DFT results

TaMo8Fe (space group P4/m, no. 83); DFT-r2SCAN; ρ_calc 10.74 g/cc; energy above the convex hull of competing phases 60 meV/atom; atomisation energy per atom 5.76 eV per atom; density of states at the Fermi level 0.47 per eV per atom
Cu2NiBS4 (space group I-4, no. 82); DFT-r2SCAN; nearest-neighbour bond length d(B–S) 1.93 Å; nearest-neighbour bond length d(Ni–S) 2.21 Å; nearest-neighbour bond length d(Cu–S) 2.25 Å
orthorhombic MnCoSi (space group Pnma, no. 62); DFT-PBEsol; spin-resolved plasma frequency (majority channel) 1.8 eV; density of states at the Fermi energy in the majority spin channel 0.28 per eV per atom; λep for majority-spin carriers 0.20; electron–phonon transport coupling constant λtr for majority-spin carriers 0.20; ħω_p (minority spin) 1.6 eV; N(EF) for minority spin 0.59 per eV per atom
BaPb3Te4 (space group Cmmm, no. 65); r²SCAN shifted to the HSE06 gap + SOC; RI (long-wavelength limit) 4.25; high-frequency dielectric constant 18.0; RI at 589 nm 4.60; long-wavelength Δn 0.163; birefringence Δn at 589 nm 0.368; photon energy hν at the 1 per micron onset of direct absorption 0.67 eV